First-principles data

Calculations on ScTi2Si6 (Cmcm) with DFT-r2SCAN yield a unit-cell volume (Z = 4) of 538.9 Å³ and a volume per atom of 14.97 Å³.
With EAM (force field), we obtain for FeNi9Pd2 (P4/mmm) a cell volume of 140.4 Å³ and a number of formula units Z of 1.
Calculations on AuCd5 (P-62m) with DFT (LDA) yield a unit cell volume of 111.5 Å³, a number of formula units Z of 1 and a volume per atom of 18.58 Å³.
Calculations on In2GeTe (I-42d) with DFT-HSE06 yield a cell volume (Z = 4) of 524.9 Å³.
With DFT-r2SCAN, we obtain for Mg2Cu2GaAl (Cmcm) a unit-cell volume (24 atoms) of 367.0 Å³.
Calculations on KGeSb (P6_3mc) with r2SCAN+rVV10 yield a unit cell volume of 189.1 Å³ and a number of atoms in the cell of 6.
Calculations on ordered Al2Te1.5S1.5 (Cm) with DFT-PBEsol yield a unit cell volume (20 atoms) of 543.5 Å³.
Calculations on Hf2Ni2InSb (I-42d) with DFT-r2SCAN yield a unit cell volume (24 atoms) of 448.3 Å³ and a volume per atom of 18.68 Å³.